LiO2 (No. 139)
functional: optB86b-vdW
magnetic moment: 0.00 μB per formula unit

ZnCuAl4O8 (No. 216)
functional: r2SCAN+D3(BJ)
remark: another spin order may be lower
magnetic moment: 1.00 μB per formula unit

α-GeSe
functional: rev-vdW-DF2
magnetic moment: 0.00 μB per formula unit

Sb2Te2Se (No. 11)
functional: r2SCAN+rVV10
magnetic moment: 0.00 μB per formula unit

SrAuGa (Imm2)
functional: r2SCAN+rVV10
magnetic moment: 0.00 μB per formula unit

CdGeO3 (No. 14)
functional: r²SCAN
magnetic moment: 0.00 μB per formula unit

Au3Cr7O12 (No. 193)
functional: r2SCAN+U
remark: the magnetic order is undecided
magnetic moment: 0.00 μB per formula unit

Sr4Hg5O8I2 (No. 12)
functional: r²SCAN
magnetic moment: 0.00 μB per formula unit